DFT results

## Ni5 Pt7 (space group Pmm2)
r2SCAN with spin–orbit coupling results
magnetic hardness parameter: 3.03
bound on the energy product: 46 kJ/m³
spin magnetisation: 0.48 T